Computed values

glassy Ti0.72Ta0.21Lu0.07O2.07 by r2SCAN+rVV10 (remark: a learned potential made the glass) → mass density 5.303 g/cm3, Young's modulus of elasticity 114 GPa, average cation coordination 5.70, mean nearest-neighbour bond distance 1.972 Å, formation energy -3.27 eV per atom
MnPd8Te2 in C2/m by DFT-r2SCAN → ρ 10.68 g/cm3, energy relative to the most stable decomposition products 46 meV atom⁻¹, cohesive energy (E_coh) 3.98 eV per atom, DOS at the Fermi level 0.46 per eV per atom
ordered Ga0.25Al0.75N in Pm by DFT-r2SCAN → ρ 4.03 g/cm3, energy relative to the most stable decomposition products 4 meV atom⁻¹, cohesive energy (E_coh) 5.48 eV per atom
glassy Al0.35La0.35Zr0.3O1.65 by r2SCAN+rVV10 (remark: a learned potential made the glass) → mass density 5.077 g/cm3, Young's modulus of elasticity 103.242 GPa, average cation coordination 5.848, mean nearest-neighbour bond distance 2.192 Å, formation energy -3.558 eV per atom
glassy indium-germanium-selenium (20 at.% In, 50 at.% Ge and 30 at.% Se) by r2SCAN+rVV10 (remark: a learned potential made the glass) → mass density 5.409 g/cm3, Young's modulus of elasticity 50.469 GPa, ⟨CN⟩ 3.670, mean nearest-neighbour bond distance 2.597 Å, formation energy -0.136 eV per atom
CaMnO2 in I-42d by DFT-r2SCAN → ρ 3.54 g/cm3, energy relative to the most stable decomposition products 113 meV atom⁻¹, cohesive energy (E_coh) 5.20 eV per atom
Pb8Te in I4/mmm by DFT-r2SCAN (remark: elastically unstable) → ρ 10.6 g/cm3
HP-Bi2O3 in P31c by DFT-r2SCAN → ρ 9.64 g/cm3, energy relative to the most stable decomposition products 35 meV atom⁻¹, cohesive energy (E_coh) 3.87 eV per atom; vs measured: Bi2O3 (P21/c): cohesive energy = 1735.6 kJ/mol (298 K, standard enthalpy of atomisation); Bi2O3 (α (bismite), P21/c): density = 9.371 g/cm³ (298 K, X-ray density)
Rb4KPu3O12 in Im-3m by DFT-r2SCAN → ρ 6.49 g/cm3
Nd2(CN2)3 in C2/m by DFT-r2SCAN → ρ 4.35 g/cm3, energy relative to the most stable decomposition products -302 meV atom⁻¹
LiAl2VN4 in Cmmm by DFT-r2SCAN → ρ 4.15 g/cm3, cohesive energy (E_coh) 5.20 eV per atom
TiWMn2 in Fm-3m by DFT-r2SCAN → ρ 10.89 g/cm3, cohesive energy (E_coh) 4.86 eV per atom, DOS at the Fermi level 0.25 per eV per atom
NiSi2 in Fm-3m, -1.5% biaxial strain in the (001) plane by DFT-r2SCAN → ρ 4.934 g/cm3, average nearest-neighbor distance ⟨d_NN⟩ 2.325 Å, shortest Ni nearest-neighbour distance 2.325 Å, distance from Ni to its farthest first-shell neighbor 2.325 Å, out-of-plane strain normal to (001) 2.159 %; vs measured: unstrained NiSi2 (Fm-3m): density = 4.83 g/cm³
EuZn2Ge2 in I4/mmm by DFT-r2SCAN → ρ 7.28 g/cm3
SrAg2BiF8 in P-1 by DFT-r2SCAN → ρ 6.10 g/cm3
melt-quenched amorphous Fe0.68B0.26Ta0.06 by DFT-r2SCAN (remark: a learned potential made the glass) → mass density 8.18 g/cm3